DFT results

At the r²SCAN level, MoWSi4 (P4/nmm) (-1% biaxial strain in the (001) plane) shows an out-of-plane strain ε<sub>⊥</sub> for the (001) orientation of 0.348 %. At the r²SCAN level, tetragonal MgCdS<sub>2</sub> (P-4m2) ((001)-plane biaxial strain: -2.4%) shows an out-of-plane strain ε<sub>⊥</sub> for the (001) orientation of 3.425 %. At the r²SCAN level, tetragonal Ti<sub>4</sub>RuFe<sub>3</sub> (I4/mmm) ((001)-plane biaxial strain: -2.25%) shows an out-of-plane strain ε<sub>⊥</sub> for the (001) orientation of 1.212 %. According to r²SCAN, tetragonal Sr<sub>3</sub>PbSe<sub>4</sub> (P4/mmm) ((001)-plane biaxial strain: -0.5%) has an out-of-plane strain ε<sub>⊥</sub> for the (001) orientation of 0.143 %. At the HSE level, tetragonal Mg<sub>3</sub>Hg<sub>2</sub>Se<sub>5</sub> (I-4m2) ((001)-plane biaxial strain: -0.75%) shows an out-of-plane strain ε<sub>⊥</sub> for the (001) orientation of 1.076 %.